DFT results

* monoclinic GaAlO3 (C2/m): r2SCAN meta-GGA cell volume 200.2 Å³, number of formula units Z 4, volume per atom 10.01 Å³
* Mo$_2$O$_6$W (P$\bar{3}$1m, no. 162): r2SCAN meta-GGA unit cell volume 97.29 Å³, number of formula units Z 1
* Hf$_2$Si$_4$TiZr$_2$ (P4$_1$2$_1$2, no. 92): r2SCAN meta-GGA unit cell volume (36 atoms) 627.5 Å³
* Au$_5$Cu$_3$Ni (Fmm2, no. 42): DFT (PBEsol) volume of the conventional unit cell (36 atoms) 521.1 Å³, volume per atom 14.47 Å³
* B2 lithium auride: r2SCAN meta-GGA cell volume 29.98 Å³, number of formula units Z 1
* CuLaMn$_2$O$_9$Sr$_3$ (Cm, no. 8): r²SCAN+U unit-cell volume 411.8 Å³, number of atoms in the cell 32
* titanium tritelluride (TiTe$_3$) (P2$_1$/m, no. 11): HSE06+D3(BJ) volume of the conventional unit cell 197.2 Å³, number of atoms in the cell 8
* Fe$_2$MnN$_4$Si (C2, no. 5): r2SCAN meta-GGA unit cell volume (32 atoms) 344.3 Å³
* Sc4SbTe3 (Pm-3m): r²SCAN+rVV10 cell volume V (Z = 1) 200.8 Å³
* ordered In$_{0.25}$Ga$_{0.75}$P$_{0.5}$As$_{0.5}$ (Amm2, no. 38): DFT-LDA conventional cell volume 353.8 Å³, number of atoms in the cell 16
* Ba$_6$Bi$_2$O$_{11}$ (P1, no. 1): r2SCAN meta-GGA cell volume V (Z = 1) 368.6 Å³, volume per atom 19.40 Å³
* Cs$_4$MnPbS$_4$ (I222, no. 23): DFT (PBE) cell volume 746.2 Å³, number of formula units Z 2
* Ho$_2$(C$_2$O$_4$)(HPO$_3$)$_2$·4H$_2$O (P$\bar{1}$, no. 2): r2SCAN meta-GGA volume of the unit cell (Z = 1) 306.3 Å³, volume per atom 10.21 Å³
* LaNaO$_6$Sn$_2$ (Amm2, no. 38): SevenNet-0 (machine-learned potential) unit cell volume 273.2 Å³, number of atoms in the cell 20
* Cr$_3$Ni$_5$ (Cmmm, no. 65): PET-OMat-S (machine-learned potential) unit cell volume (16 atoms) 178.8 Å³
* BaCuSi (P6$_3$/mmc, no. 194): DFT (PBE) cell volume V (Z = 2) 152.0 Å³
* lead monoxide (PbO) (Pmn2$_1$, no. 31): PET-OMat-S+D3(BJ) (machine-learned potential) volume of the conventional unit cell (4 atoms) 76.16 Å³
* B19 TiPt (Pmma): DFT-LDA unit cell volume (4 atoms) 59.26 Å³, volume per atom 14.82 Å³
* As$_2$Hg (I4$_1$22, no. 98): r2SCAN meta-GGA cell volume V (12 atoms) 313.4 Å³
* Co$_4$Ir$_2$MoNb (Amm2, no. 38): HSE06 hybrid DFT (remark: doubtful) unit cell volume 218.6 Å³, number of formula units Z 2, volume per atom 13.67 Å³
* moncheite (platinum ditelluride): vdW-DF2 (remark: doubtful: it relaxed to a cell whose proportions differ from the given one's by over 8%) unit cell volume 92.96 Å³, number of formula units Z 1
* Na$_3$NpSc$_3$Se$_8$ (R$\bar{3}$m, no. 166): r²SCAN+rVV10 volume of the conventional unit cell (hexagonal axes, 45 atoms) 1105 Å³, volume per atom 24.55 Å³
* Br$_6$InNpTl (P4$_2$nm, no. 102): r²SCAN+U unit cell volume (Z = 2) 746.1 Å³
* AlPd$_3$Sc$_2$ (P$\bar{3}$m1, no. 164): r2SCAN meta-GGA unit-cell volume 199.2 Å³, number of formula units Z 2
* Al$_3$CaSc$_5$ (P6$_3$/mcm, no. 193): r2SCAN meta-GGA volume of the unit cell 401.6 Å³, number of formula units Z 2
* CoFePd (I4mm, no. 107): EAM (force field) cell volume (Z = 2) 75.72 Å³
* pyrite-type GeN$_2$: DFT (PBEsol) unit cell volume 102.8 Å³, number of formula units Z 4
* TiBrCl (Cm): HSE06+D3 volume of the conventional unit cell (Z = 6) 377.8 Å³
* Ge2C (Imma): DFT (PBE) unit cell volume (12 atoms) 194.1 Å³
* AlF$_7$Pd (C222$_1$, no. 20): r2SCAN meta-GGA volume of the conventional unit cell (36 atoms) 403.6 Å³, volume per atom 11.21 Å³
* willemite-type zinc germanate: SCAN conventional cell volume (hexagonal axes, Z = 18) 1671 Å³, volume per atom 13.26 Å³
* calcium selenide (CaSe) (Fm$\bar{3}$m, no. 225): MACE-MPA-0+D3(BJ) (machine-learned potential) volume of the unit cell 204.5 Å³, number of formula units Z 4